Computed values

compound  space group  method  remark  result
RuZnSbO₆  P4₂nm  r2SCAN meta-GGA  -  K/G 2.43; v_l 6.93 km/s; transverse wave speed c_T 3.57 km/s; v_m 4.00 km/s; Debye characteristic temperature 535 K; minimum lattice thermal conductivity 1.6 W/m-K
junction between In₀.₂₅Al₀.₅₆₂₅Ga₀.₁₈₇₅Sb and CdS₀.₁₂₅Se₀.₂₅Te₀.₆₂₅ on a (110) MgSe₀.₅Te₀.₅ substrate  -  HSE06+SOC  this method failed a lab check: barrier for electrons  E_c(second layer) - E_c(first layer) -0.729 eV